Simulation summary

Crystal  Space group  Functional  DOS at the Fermi level [per eV per atom]
monoclinic Al3BaMg9  C2/m  DFT (r2SCAN)  0.33
tetragonal CuPd3Sc4  P4/mmm  DFT (r2SCAN)  0.58